When Ti5W (P-62m, #189) is calculated with r2SCAN, the minimum Ti–Ti interatomic distance is 2.77 Å and the shortest Ti–W distance is 2.84 Å.
When LuZn3 (Pnma, #62) is calculated with r2SCAN, the minimum Zn–Zn interatomic distance is 2.53 Å and the shortest Lu–Zn distance is 2.91 Å.
When CaLaPd2 (Amm2) is calculated with r2SCAN, the minimum Pd–Pd interatomic distance is 2.87 Å, the shortest Ca–Pd distance is 3.06 Å and the shortest La–Pd distance is 3.06 Å.
When C6H15N3O9 (P21, #4) is calculated with r²SCAN+rVV10, the shortest H–O distance is 0.97 Å, the shortest H–N distance is 1.02 Å, the shortest C–H distance is 1.09 Å, the shortest C–O distance is 1.22 Å and the shortest O–N distance is 1.24 Å.
When Ba2LaSnSe5 (Cmc21, #36) is calculated with r²SCAN+rVV10, the shortest Sn–Se distance is 2.56 Å, the shortest La–Se distance is 2.88 Å and the shortest Ba–Se distance is 3.33 Å.